Computed values

DFT-PBEsol run on tetragonal Mg3 Ni1 O4 (I4/mmm, tetragonal), plane: (0 0 1), along: 1 0 0 finished: τ_ideal = 26.5 GPa, shear strain at maximum shear stress = 28 %
DFT-r2SCAN run on tetragonal Ca1 Mn1 P2 V1 (I-4m2, tetragonal) finished: reflectivity for light of wavelength 450 nm = 40 %, reflectivity for light of wavelength 550 nm = 41 %, reflectivity for light of wavelength 633 nm = 39 %, reflectivity for light of wavelength 650 nm = 39 %
DFT-r2SCAN run on V3Mn2Fe (P4/mmm) finished: incompressibility = 102 GPa
DFT-r2SCAN run on orthorhombic Ag1 Cu4 F7 (Imm2, orthorhombic) finished: magnetic moment per atom = 0.00 μB per atom
r2SCAN+U run on V6O11 (P-1) finished: second-order elastic constant C45 = 0.9 GPa, second-order elastic constant C46 = -13.9 GPa, second-order elastic constant C56 = -15.9 GPa
DFT-r2SCAN run on B2 ErZn (Pm-3m) finished: reflectivity for light of wavelength 450 nm = 48 %, reflectivity for light of wavelength 550 nm = 52 %, reflectivity for light of wavelength 633 nm = 50 %, reflectivity for light of wavelength 650 nm = 50 %
DFT-r2SCAN run on tetragonal Ru1 Si3 Th1 (I4mm, tetragonal) finished: average interband dielectric loss factor ε″ over the 800–2500 nm band = 24
DFT-r2SCAN run on tetragonal Ag1 Cu1 Ga2 Se4 (I-4, tetragonal) finished: zz component of the Se electric-field-gradient tensor in its principal axis system = -18.3 ×10²¹ V/m², asymmetry parameter of the electric field gradient at Se = 0.78